Computed values

CrPt5P in P4/mmm by r2SCAN → density 16.7 g/cm³